K3MoS3 (C2/m) / r2SCAN+rVV10 / computed least direct gap 1.32 eV
Mo2CrS2Se4 (P3m1, trigonal), selenium-site arsenic (site 2 of 4), on 1 of 16 sublattice sites / HSE06 (remark: doubtful: the moment doesn't fit the electron count, so bands are partly filled on this k-mesh) / computed gap between filled and empty levels 0.000 eV / net spin moment of the cell 7.5 μB / largest spin moment on one atom 2.682 μB
La2Pt4Ge3Si (P-4m2, tetragonal) / r²SCAN / volume 19 Å³ per atom
VRuIr2 (P4/mmm, tetragonal), recoil-free γ-ray resonance absorption by ruthenium-99 / r²SCAN / isomer shift against Ru metal (Ru) -0.06 mm/s / quadrupole coupling (Ru) -0.03 mm/s / field gradient Vzz (Ru) -0.35 ×10²¹ V/m² / field gradient's asymmetry (Ru) 0.00
MoAs2 (C2/m), at 5 GPa / PET-OMAD-S (machine-learned potential) / bulk modulus 167 GPa
Ag4InGa (Cmcm, orthorhombic), -1.5% (100) biaxial strain / PET-OMAD-S (machine-learned potential) / energy relative to the unstrained cell 3.707 meV/atom / mean in-plane stress, positive in tension -2.295 GPa
ZrV1.5Zn0.5 (Fd-3m, cubic), configurationally random alloy / r²SCAN / volume 17 Å³ per atom
Na3MnRh2Se6 (C2/m) / r²SCAN / volume 21 Å³ per atom